DFT results

r²SCANh predicts that tetragonal TiBaO₃ has a magnetic moment of 0.00 μB/formula unit.
r²SCAN predicts that rhombohedral Al₉O₃N₇ in R3m has a magnetic moment of 0.00 μB/formula unit.
r²SCAN predicts that CsBaMnO3 in Cmce (remark: another spin order may be lower) has a magnetic moment of 4.00 μB/formula unit.
r²SCAN gives Li2Zn(CO3)2 in P-1 a magnetic moment of 0.00 μB/formula unit.
rMS-RPBEl predicts that orthorhombic FeCe₂Ge₄ in Amm2 (remark: doubtful; another spin order may be lower) has a magnetic moment of 1.26 μB/formula unit.
LDA predicts that Heusler AlCo₂Nb has a magnetic moment of 1.80 μB/formula unit.
HSE gives tetragonal Mn₄CaGe₆ in I-42m (remark: other calculations of this phase find no net moment) a magnetic moment of 10.42 μB/formula unit.
GGA-PBEsol predicts that rhombohedral CrRaF₆ in R-3m has a magnetic moment of 2.0 μB/formula unit.
r²SCAN predicts that tetragonal VSr₂₃Ba₈O₃₂ in P4/mmm (remark: the magnetic order is undecided) has a magnetic moment of 3.00 μB/formula unit.
HSE predicts that tetragonal Ga₂CoMgSr in P4/mmm (remark: doubtful; another spin order may be lower) has a magnetic moment of 1.16 μB/formula unit.
r²SCAN predicts that tetragonal Be₂Fe₅Ta₃ in P4/mbm has a magnetic moment of 0.83 μB/formula unit.
r²SCAN predicts that langasite-type NbGa₃Ca₃Si₂O₁₄ has a magnetic moment of 0.00 μB/formula unit.